{"formula": "triclinic La₂Bi₇O₁₄", "sg": "P1, #1", "xc": "r2SCAN meta-GGA", "cell volume V (23 atoms) [Å³]": 413.1}
{"formula": "beta-beryllium monoxide", "xc": "Tersoff (force field)", "volume of the unit cell (8 atoms) [Å³]": 63.47}
{"formula": "monoclinic Ca₂N₂S", "sg": "C2/c, #15", "xc": "DFT (PBEsol)", "unit cell volume [Å³]": 337.9, "number of formula units Z": 4, "volume per atom [Å³]": 16.89}
{"formula": "hexagonal AuZn", "sg": "P6₃/mmc, #194", "xc": "AM05", "volume of the unit cell [Å³]": 71.99, "number of atoms in the cell": 4}
{"formula": "monoclinic Cu₂HgSiSeTe₃", "sg": "Cm, #8", "xc": "PET-OMat-S (machine-learned potential)", "unit cell volume [Å³]": 436.8, "number of formula units Z": 2}
{"formula": "Ag2InGaS4", "sg": "I-4", "xc": "optB88-vdW", "unit cell volume [Å³]": 381.9, "number of formula units Z": 2, "volume per atom [Å³]": 23.87}
{"formula": "orthorhombic GaAlAsSb", "sg": "Pmm2, #25", "xc": "MACE-MPA-0 (machine-learned potential)", "cell volume V [Å³]": 106.2, "number of formula units Z": 1}
{"formula": "cubic Cs₃RbBr₄", "sg": "Pm3̄m, #221", "xc": "DFT (PBEsol)", "cell volume (8 atoms) [Å³]": 360.5, "volume per atom [Å³]": 45.07}
{"formula": "CsOH·4H2O", "sg": "P1", "xc": "r2SCAN+rVV10", "conventional cell volume (15 atoms) [Å³]": 141.9, "volume per atom [Å³]": 9.460}
{"formula": "trigonal Na₂MnGaF₇", "sg": "P3₁21, #152", "xc": "r2SCAN+U", "cell volume V [Å³]": 850.1, "number of formula units Z": 6, "volume per atom [Å³]": 12.88}
{"formula": "Rb2Hf(PO4)2", "sg": "P-3", "xc": "r2SCAN meta-GGA", "unit cell volume (Z = 1) [Å³]": 222.6, "volume per atom [Å³]": 17.12}
{"formula": "cubic VSi₄", "sg": "Im3̄m, #229", "xc": "DFT (PBEsol)", "unit cell volume (10 atoms) [Å³]": 157.8}
{"formula": "tetragonal CoPtAl₂", "sg": "P4/mmm, #123", "xc": "r2SCAN+rVV10", "cell volume V (Z = 1) [Å³]": 51.36}
{"formula": "tetragonal RbSrNb₂O₆", "sg": "P4/mmm, #123", "xc": "r2SCAN meta-GGA", "cell volume [Å³]": 131.3, "number of atoms in the cell": 10}
{"formula": "hexagonal Ca₃AuAl₃Ge₂", "sg": "P6̄2m, #189", "xc": "r2SCAN meta-GGA", "volume of the unit cell [Å³]": 185.8, "number of formula units Z": 1, "volume per atom [Å³]": 20.65}
{"formula": "rhombohedral nickel sulphide", "xc": "HSEsol", "volume of the unit cell (hexagonal axes, Z = 9) [Å³]": 253.6, "volume per atom [Å³]": 14.09}